DFT results

| compound | symmetry | functional | result |
|---|---|---|---|
| MnPtPd2 | P4/mmm | SevenNet-l3i5 (machine-learned potential) | cell volume 60.76 Å³; number of atoms in the cell 4; volume per atom 15.19 Å³ |
| cesium tetrafluoromanganate(II) | No. 139 | r2SCAN meta-GGA | cell volume (14 atoms) 275.5 Å³ |
| HfNiPb | F-43m | rSCAN | cell volume (12 atoms) 233.2 Å³; volume per atom 19.43 Å³ |
| zinc metavanadate | No. 15 | r2SCAN+U | cell volume 547.9 Å³; number of formula units Z 4 |
| Ag2SnSTeSe | No. 9 | PET-OMat-S (machine-learned potential) | cell volume 698.5 Å³; number of formula units Z 4 |
| cesium mercury gallium fluoride CsHgGaF6 | No. 47 | r2SCAN+rVV10 | cell volume 175.8 Å³; number of atoms in the cell 9 |
| BiSAt | No. 11 | DFT-LDA | cell volume (Z = 2) 206.2 Å³ |
| Mn2Cu | P-1 | r2SCAN meta-GGA | cell volume (Z = 2) 80.10 Å³ |